DFT results

Q: What does r²SCAN give for tetragonal Cu1 Pt1 Zr4 (space group No. 97)?
A: The resistivity times mean free path, ρλ (along c) is 11.64 10⁻¹⁶ Ω m².

Task: estimate the GGA-PBEsol result for trigonal As1 In3 P2 (space group No. 164) (-1% uniaxial deformation along [0001]).
Answer: resistivity times mean free path, ρλ (along c) 10.39 10⁻¹⁶ Ω m², energy relative to the unstrained cell 0.418 meV/atom and uniaxial stress, positive in tension -0.763 GPa